Simulation summary

| crystal | space group | method | result |
|---|---|---|---|
| Pb2SnMg2Se5 | I4mm, no. 107 | MACE-MPA-0 (machine-learned potential) | unit cell volume (20 atoms) 533.5 Å³ |
| BeCdHgS3 | Cm, no. 8 | r2SCAN | cell volume (Z = 2) 255.1 Å³; volume per atom 21.26 Å³ |
| MnNiTe2 | R-3m | PBEsol | unit cell volume (hexagonal axes, 12 atoms) 237.2 Å³ |
| Sr4CaO5 | I4/m, no. 87 | rigid-ion Morse (force field) | volume of the conventional unit cell 326.3 Å³; number of atoms in the cell 20 |